Computed values

According to r2SCAN meta-GGA, ZrTi2C3 [P-3m1] has a shear modulus of 179 GPa, a Young's modulus of 432 GPa, a Poisson ratio of 0.21, a density of 5.55 g/cm³, a hydrostatic bulk modulus of 247 GPa and a universal anisotropy index of 0.00. At the r2SCAN meta-GGA level, cesium palladium carbide (Cs2PdC2) [P-3m1] shows a shear modulus of 12.3 GPa, a Young's modulus of 32.7 GPa, a Poisson ratio of 0.33, a density of 4.46 g/cm³, a hydrostatic bulk modulus of 24.5 GPa and a universal anisotropy index of 12. At the r2SCAN meta-GGA level, Fe3GaAsTe3 [P-3m1] shows a shear modulus of 12 GPa and a Young's modulus of 31 GPa. According to r2SCAN meta-GGA, LaCoGa3 [I4mm] has a shear modulus of 48.3 GPa, a Young's modulus of 122 GPa, a Poisson ratio of 0.26, a density of 7.13 g/cm³, a hydrostatic bulk modulus of 85.2 GPa and a universal anisotropy index of 0.25. At the r2SCAN meta-GGA level, copper magnesium aluminum oxide (CuMg14AlO16) [Pmmm] shows a shear modulus of 122 GPa, a Young's modulus of 296 GPa, a Poisson ratio of 0.21, a density of 3.84 g/cm³, a hydrostatic bulk modulus of 168 GPa and a universal anisotropy index of 0.21. According to r2SCAN+U, BaAgNiF6 [C2] has a shear modulus of 11.8 GPa, a Young's modulus of 33.1 GPa, a Poisson ratio of 0.41, a density of 4.64 g/cm³, a hydrostatic bulk modulus of 57.5 GPa and a universal anisotropy index of 12. According to r2SCAN meta-GGA, intermetallic HfNiRhAu [Pmmm] has a shear modulus of 95.1 GPa, a Young's modulus of 247 GPa, a Poisson ratio of 0.30, a density of 14.8 g/cm³, a hydrostatic bulk modulus of 206 GPa and a universal anisotropy index of 0.30. According to r2SCAN meta-GGA, Y3Mg3CuAu2 [P-62m] has a shear modulus of 26.8 GPa, a Young's modulus of 71.6 GPa, a Poisson ratio of 0.34, a density of 6.62 g/cm³, a hydrostatic bulk modulus of 72.3 GPa and a universal anisotropy index of 1.1. At the r2SCAN meta-GGA level, ordered Zr0.5Ti0.5Sb0.5As0.5 [P6_3mc] shows a shear modulus of 65.9 GPa, a Young's modulus of 165 GPa, a Poisson ratio of 0.25, a density of 6.72 g/cm³, a hydrostatic bulk modulus of 112 GPa and a universal anisotropy index of 0.87. According to r2SCAN meta-GGA, intermetallic Pu3Al [Pm-3m] has a shear modulus of 40 GPa and a Young's modulus of 97 GPa. According to r2SCAN meta-GGA, As2 C2 Hf1 Ta3 [P3m1] has a shear modulus of 140 GPa, a Young's modulus of 346 GPa, a Poisson ratio of 0.24, a density of 12.8 g/cm³, a hydrostatic bulk modulus of 219 GPa and a universal anisotropy index of 0.27. At the r2SCAN meta-GGA level, Ca3Ag [Cmcm] shows a shear modulus of 8.5 GPa, a Young's modulus of 22.8 GPa, a Poisson ratio of 0.34, a density of 2.76 g/cm³, a hydrostatic bulk modulus of 23.7 GPa and a universal anisotropy index of 1.7. At the r2SCAN+U level, strontium copper oxide (Sr4Cu2O7) [P2_1/c] shows a shear modulus of 59 GPa and a Young's modulus of 150 GPa. At the r2SCAN meta-GGA level, intermetallic Ti5In3 [Cmmm] shows a shear modulus of 47.9 GPa, a Young's modulus of 124 GPa, a Poisson ratio of 0.29, a density of 6.40 g/cm³, a hydrostatic bulk modulus of 101 GPa and a universal anisotropy index of 2.3. At the r2SCAN meta-GGA level, intermetallic V3Mn5 [Cmmm] shows a shear modulus of 80.9 GPa, a Young's modulus of 188 GPa, a Poisson ratio of 0.16, a density of 6.41 g/cm³, a hydrostatic bulk modulus of 93.0 GPa and a universal anisotropy index of 0.14. At the r2SCAN meta-GGA level, yttrium vanadium silicide (YVSi) [Pnma] shows a shear modulus of 67 GPa and a Young's modulus of 162 GPa. At the r2SCAN meta-GGA level, Zr3NbO [Pm-3m] shows a shear modulus of 65.0 GPa, a Young's modulus of 170 GPa, a Poisson ratio of 0.31, a density of 7.03 g/cm³, a hydrostatic bulk modulus of 150 GPa and a universal anisotropy index of 0.48. According to r2SCAN meta-GGA, Sc2AsTe [R3m] has a shear modulus of 50.1 GPa, a Young's modulus of 124 GPa, a Poisson ratio of 0.24, a density of 5.28 g/cm³, a hydrostatic bulk modulus of 77.9 GPa and a universal anisotropy index of 0.12. At the r2SCAN meta-GGA level, Ca2 O1 Si1 Sr1 [P4/mmm] shows a shear modulus of 49.7 GPa, a Young's modulus of 117 GPa, a Poisson ratio of 0.18, a density of 3.15 g/cm³, a hydrostatic bulk modulus of 60.7 GPa and a universal anisotropy index of 0.11. At the r2SCAN meta-GGA level, YPt2Au [P4/mmm] shows a shear modulus of 53.7 GPa, a Young's modulus of 145 GPa, a Poisson ratio of 0.35, a density of 15.8 g/cm³, a hydrostatic bulk modulus of 165 GPa and a universal anisotropy index of 0.32. At the r2SCAN+rVV10 level, Ce1 Cl1 Te1 [Pnma] shows a shear modulus of 31.2 GPa, a Young's modulus of 80.2 GPa, a Poisson ratio of 0.29, a density of 6.09 g/cm³, a hydrostatic bulk modulus of 62.2 GPa and a universal anisotropy index of 0.26. At the r2SCAN meta-GGA level, Al2 O11 Se4 [Pc] shows a shear modulus of 41.6 GPa, a Young's modulus of 105 GPa, a Poisson ratio of 0.26, a density of 4.00 g/cm³, a hydrostatic bulk modulus of 73.0 GPa and a universal anisotropy index of 0.41. According to r2SCAN meta-GGA, NiCuZnGa [F-43m] has a shear modulus of 45.1 GPa, a Young's modulus of 123 GPa, a Poisson ratio of 0.37, a density of 8.76 g/cm³, a hydrostatic bulk modulus of 155 GPa and a universal anisotropy index of 7.8. According to r2SCAN meta-GGA, Mo9Se11 [P63/m] has a shear modulus of 16 GPa and a Young's modulus of 43 GPa.